Calculated properties

## Cs4LaAc3S8 [R-3m]
r²SCAN+rVV10 results
formation energy relative to the convex hull: 3 meV atom⁻¹
atomization energy per atom: 4.91 eV per atom
ρ: 4.91 g/cm^3
formation energy with SOC: -2.188 eV per atom

## Ca5Al [Pnma, orthorhombic]
DFT-r2SCAN results
ρ: 1.64 g/cm^3

## Rh2IrPt [P4/mmm, tetragonal]
DFT-r2SCAN results
11 component of the elastic stiffness tensor in Voigt notation: 559 GPa
12 component of the elastic stiffness tensor in Voigt notation: 144 GPa
13 component of the elastic stiffness tensor in Voigt notation: 212 GPa
33 component of the elastic stiffness tensor in Voigt notation: 457 GPa
44 component of the elastic stiffness tensor in Voigt notation: 170 GPa
66 component of the elastic stiffness tensor in Voigt notation: 130 GPa

## YPdAg4 [F-43m, cubic]
vdW-DF2 results
E_form: -0.2 eV per atom

## AgAsSe2 [R-3m, rhombohedral]
DFT-r2SCAN results
hole effective mass in the ab plane: 0.21 m₀
effective mass of holes in the c direction: 0.31 m₀

## P4/mmm FeNi(100) on Im-3m Ir3Ge7(110)
r²SCAN+rVV10 results
interfacial work of separation: 3.14 J m⁻²
minimum interfacial distance: 2.47 Å
contact potential V_c: -0.82 eV

## La2RuIn8 [P4/mmm, tetragonal]
DFT-r2SCAN results
occupation n_5s per In atom: 1.1
E_F-referenced center of mass of the occupied In 5s partial DOS: -5.33 eV
occupation n_5p per In atom: 1.8
E_F-referenced center of mass of the occupied In 5p partial DOS: -2.68 eV

## CaTaAsO6 [P-31c, trigonal], temp. 300 K
DFT-r2SCAN results
median mean free path of heat carriers: 28 nm
median velocity of the phonons responsible for heat conduction: 2.9 km/s
median lifetime of heat-carrying phonons: 10 ps

## chalcopyrite MgSiP2
DFT-r2SCAN results
average Bader charge of Mg: 1.62 e
average Bader charge of Si: 2.14 e
average Bader charge of P: -1.88 e

## TlV4O8 [Cm, monoclinic]
r²SCAN+U results
net spin moment with SOC: 5.00 μB per formula unit

## Mg2Zn2Se3Te [Cm]
DFT-HSE06 results
highest Γ-point phonon frequency of the simulation cell: 306.2 cm^-1
mixing energy relative to Zn4Se3Te and Mg4Se3Te in the Cm structure: 32.57 meV atom⁻¹

## MgCuGa5 [P4/mmm, tetragonal]
DFT-r2SCAN results
reflectivity for light of wavelength 450 nm: 84 %
reflectivity for light of wavelength 550 nm: 78 %
reflectivity for light of wavelength 633 nm: 79 %
reflectivity for light of wavelength 650 nm: 80 %

## SrLu2O4 [Pnma, orthorhombic], v_O, Wyckoff 4c, x = 0.48, y = 0.25, z = 0.28, in the chemical potential limit that most favors the defect
r²SCAN with HSE06 band edges results
remark: further charges may be stable
formation energy with the Fermi level at midgap: -0.48 eV

## ordered Mg0.25Cd0.75S0.25Te0.75 [Pm, monoclinic]
DFT-HSE06 results
E_form: -0.7 eV per atom

## Tl(0001)–ML MoTe2 interface
r²SCAN+rVV10 results
work per unit area to rigidly separate the interface: 0.499 J m⁻²
interfacial separation d_int: 3.147 Å
contact work function: 3.590 eV
vacuum level change (sheet-covered minus bare surface): 0.518 eV

## ThTe3 [P2_1/m, monoclinic]
r²SCAN+rVV10 results
first moment of the normalized thorium partial phonon density of states: 97 cm^-1
first moment of the normalized tellurium partial phonon density of states: 97 cm^-1

## La5Ni6 [Cmmm]
DFT-r2SCAN results
unscreened Drude plasma energy: 3.25 eV
lowest of the three principal unscreened plasma energies: 2.17 eV
lowest plasmon frequency: 10.56 eV
plasmonic figure of merit −ε′/ε″ at 633 nm: 0.14
α_s (opaque sample): 39 %
light transmittance τ_v of a 10 nm layer: 21 %

## (001) Sc2S3 surface [Fddd, orthorhombic]
DFT-r2SCAN results
surface formation energy: 0.6 J m⁻²

## monolayer ZrS3 on NbC(100)
r²SCAN+rVV10 with HSE06 band edges results
remark: this method failed a lab check: a barrier's change between two contacts, against spectra
n-type barrier height: 0.022 eV
p-type barrier height: 2.002 eV

## Ce2Ir3Si5 [Ibam, orthorhombic]
DFT-r2SCAN results
ρλ along the worst axis: 91.7 ×10⁻¹⁶ Ω m²

## C8H11NO7 [P-1, triclinic]
r²SCAN+rVV10 results
occupation n_2p per N atom: 4.2
DOS-weighted average of E − E_VBM over occupied N 2p states: -8.28 eV

## La2AgIn3 [Pmm2]
DFT-r2SCAN results
cell volume per atom: 28 Å³/atom

## BeCN2 [I-42d]
r²SCAN+rVV10 results
ρ: 2.18 g/cm^3
ΔE vs. competing phases: 76 meV atom⁻¹
atomization energy per atom: 5.86 eV per atom

## (011) CaIrO3 surface [Cmcm, orthorhombic]
DFT-r2SCAN results
surface formation energy: 1.3 J m⁻²